Calculated properties

Formula  Symmetry  Functional  Remark  Result
a-Ge₂₈Si₆Sb₂₉S₃₇ (at.%)  -  r²SCAN+rVV10  a learned potential made the glass; this method failed its lab check; its conductivities tend to be low  thermal conductivity (Allen-Feldman, 100 K) 0.150 W/m·K; thermal conductivity (Allen-Feldman, 150 K) 0.161 W/m·K; thermal conductivity (Allen-Feldman, 200 K) 0.166 W/m·K; thermal conductivity (Allen-Feldman, 250 K) 0.169 W/m·K; thermal conductivity (Allen-Feldman, 400 K) 0.172 W/m·K; thermal conductivity (Allen-Feldman, 500 K) 0.172 W/m·K
tetragonal Cs₂NbSCl₅  I4mm, #107  r²SCAN+rVV10  -  K_0 16 GPa